crystal; space group; case; method; remark; result
Pt2GeSi; Pmma; -; PBEsol; -; heat of formation -0.5 eV/atom
Re3Fe2; P4_132; -; r2SCAN; -; "rhenium site moment -0.12 μ_B; iron site moment 2.22 μ_B"
V5Cr4Pd; P4/mmm; -; r2SCAN; -; "interband ε_2 at 0.5 eV 86; interband ε_2 at 0.75 eV 44; interband ε_2 at 1 eV 35; interband ε_2 at 1.25 eV 26; interband ε_2 at 1.5 eV 21; interband ε_2 at 2 eV 23"
BaCaZn2; R3m; -; PBEsol; -; "density of states N(E) averaged over approximately E_F ± 0.2 eV 0.873 states/eV per atom; mean magnitude of the group velocity on the Fermi surface 3.097 10⁵ m/s; Voigt–Reuss–Hill shear modulus 9.35 GPa; E_Hill 24.32 GPa; single-crystal elastic constant C11 45.60 GPa; single-crystal elastic constant C12 15.54 GPa"
RbAuF6; R-3; -; r2SCAN; -; "high-frequency edge of the phonon DOS 658 cm⁻¹; highest LO phonon frequency at Γ 658 cm⁻¹; ⟨ω_ph⟩ 269 cm⁻¹; equivalent Debye temperature for the first phonon frequency moment 517 K; largest phonon band gap 298 cm⁻¹; E_ZPE 50.1 meV/atom"
La4Cd3Ga; R-3m; -; r2SCAN; -; calculated energy band gap 0.0 eV
Cs4RbPu3O12; I4/mmm; -; HSE06; -; calculated energy band gap 2.1 eV
BaCu4As2; R-3m; -; r2SCAN; elastically unstable; D_calc 7.18 g/cm3
Pb2MgFeO6; R3; -; r2SCAN+U; -; magnetization M 0.0 μB per atom
LiRh(10-10) slab; P-6m2; terminated by Rh over Li; r2SCAN; -; E_vac − E_F 4.4 eV
Mn3OF5; Cm; -; r2SCAN+U; -; "energy above the ground-state hull 45 meV/atom; D_calc 4.10 g/cm3"
Y2PtAl6; P-3m1; -; r2SCAN; -; "density of states at the Fermi level with spin-orbit coupling 0.42 per eV per atom; cohesive energy including spin-orbit coupling 4.52 eV/atom"
LaAuOTe; P4/nmm; -; HSE06; -; calculated energy band gap 1.6 eV
Bi3SbTe6; R-3m; neutral Bi monovacancy, Bi-rich growth conditions; r2SCAN+rVV10; -; defect formation energy without geometry optimisation 2.25 eV
KPd2O3; R-3m; -; r2SCAN; -; "Fröhlich α (electrons) 2.52; polaronic binding energy of a conduction electron 113 meV; hole Fröhlich parameter α_h 2.06; polaron binding energy for holes 90 meV; average energy of the polar longitudinal-optic modes 45 meV"
MgMn2(PO4)2; P-1; 600 K; r2SCAN+U; -; "lattice thermal conductivity κ_L 2.4 W/m-K; lattice thermal conductivity κ_l in the absence of isotopic disorder 2.4 W/m-K; lattice thermal conductivity at a grain size of 100 nm 2.1 W/m-K; lattice contribution to the thermal diffusivity 0.80 mm²/s; constant-volume volumetric heat capacity ρc_v 3.00 MJ/(m³ K); mode-heat-capacity-weighted average anharmonic linewidth as a percentage of frequency 5.9"
ScRhCu4; F-43m; -; PET-OMAD-S (machine-learned potential); -; frequency of the lowest Γ-point optical mode (negative values denote imaginary frequencies) 98.71 cm⁻¹
HfFeNiSi2; I-4m2; -; HSE06; -; "single-crystal elastic constant C33 368.5 GPa; single-crystal elastic constant C44 126.4 GPa; Voigt-Reuss-Hill Poisson ratio ν_VRH 0.246; speed of sound (longitudinal, polycrystalline) 6.457 km s⁻¹; polycrystalline transverse sound velocity 3.749 km s⁻¹; Debye temperature from elastic constants 524.0 K"
YScO2Se; P2_1/m; Sc monovacancy, in the growth regime where the defect forms most readily; r2SCAN with HSE06 band edges; -; formation energy ΔE_f with the Fermi level at the center of the bandgap 2.35 eV
Gd0.875Bi0.125VO4; I4_1/amd; random mixed crystal; r2SCAN; -; "average Gd–O nearest-neighbor distance 2.41 Å; average Bi–O nearest-neighbor distance 2.44 Å"
YBiSe3; P2_1/m; -; r2SCAN+rVV10; -; elastic stiffness constant C46 5.7 GPa
NbMo8; I4/mmm; ε_biax = +1% in the (001) plane; MACE-MPA-0 (machine-learned potential); -; "E(ε) − E(0) 5.711 meV/atom; mean in-plane normal stress in the tension-positive convention 5.636 GPa"
Na3NpTi2S6; C2/m; 237Np Mössbauer spectrum; r2SCAN; -; neptunium isomer shift referenced to NpAl2 7 mm/s
LaSi2P6(130) slab; Cmc2_1; terminated by P over P and 3 P, from the bulk band edges; HSE06; -; surface EA 3.8 eV